Simulation summary

## monoclinic Cu2O4Sc (C2/c)
r2SCAN+U results
density: 5.66 g/cm³
energy above competing phases: 33 meV/atom

## amorphous Fe48Y19Co17Ga16
DFT-r2SCAN results
remark: a learned potential made the glass
density: 6.81 g/cm³

## orthorhombic InO5TiY (Pnma)
DFT-r2SCAN results
density: 5.60 g/cm³
energy above competing phases: 12 meV/atom
cohesive energy: 6.25 eV/atom

## tetragonal Cu3Pt (I4/mmm)
DFT-r2SCAN results
density: 12.79 g/cm³
mean distance to the nearest neighbour: 2.592 Å
lattice constant a: 3.731 Å
lattice constant c: 7.197 Å
mean distance from the Pt site to its 12 nearest neighbours: 2.607 Å

## rhombohedral KSbTe2 (R-3m)
r2SCAN+rVV10 results
density: 4.93 g/cm³
energy above competing phases: -12 meV/atom
cohesive energy: 2.79 eV/atom

## tetragonal Au3Ge4InLa2 (P-4m2)
DFT-r2SCAN results
density: 9.70 g/cm³

## a-In0.56Sn0.25Zn0.14Ga0.05O1.55
r2SCAN+rVV10 results
remark: a learned potential made the glass
density: 6.596 g/cm³
Young's modulus: 108.474 GPa
mean coordination of the cations: 5.517
mean bond length: 2.108 Å
formation energy: -1.767 eV/atom

## a-HfSiOx (Hf:Si = 95:5)
r2SCAN+rVV10 results
remark: a learned potential made the glass
density: 9.01 g/cm³

## tetragonal Al4Co4Pd6SbSc5 (I-4)
DFT-r2SCAN results
density: 7.12 g/cm³
energy above competing phases: 69 meV/atom
cohesive energy: 4.76 eV/atom
states at Fermi level: 0.39 per eV per atom

## triclinic Cs8CaMg3(SeO4)8·24H2O (P-1)
DFT-r2SCAN results
density: 2.93 g/cm³
energy above competing phases: 0 meV/atom
cohesive energy: 3.74 eV/atom

## SrInAlO4 (I4mm)
DFT-r2SCAN results
density: 5.91 g/cm³
energy above competing phases: 222 meV/atom
cohesive energy: 5.30 eV/atom

## triclinic CuF6Pb (P-1)
r2SCAN+U+rVV10 results
density: 6.09 g/cm³
energy above competing phases: -6 meV/atom